Calculated properties

NaReO4 in I41/amd; MACE-MPA-0 (machine-learned potential); cell volume 420.8 Å³; number of formula units Z 4
SrCaRhGa in No. 160; SevenNet-l3i5 (machine-learned potential); cell volume (hexagonal axes, Z = 3) 388.7 Å³
Pt₂Ag in No. 139; PET-MAD-S 1.6 (machine-learned potential); cell volume 95.44 Å³; number of atoms in the cell 6
D023 HfAl₃; r²SCAN; cell volume (Z = 4) 269.3 Å³; volume per atom 16.83 Å³
Si₃C₂Ge in No. 44; GGA-PBEsol; cell volume 157.4 Å³; number of formula units Z 2
Mg₂Bi₂Te₅ in No. 164; r2SCAN+rVV10; cell volume 311.7 Å³; number of formula units Z 1; volume per atom 34.63 Å³
Hf₄AlC₂As in No. 187; r²SCAN; cell volume 129.6 Å³; number of atoms in the cell 8
Pd(SeO₃)₂ in No. 14; r2SCAN+rVV10; cell volume 250.9 Å³; number of formula units Z 2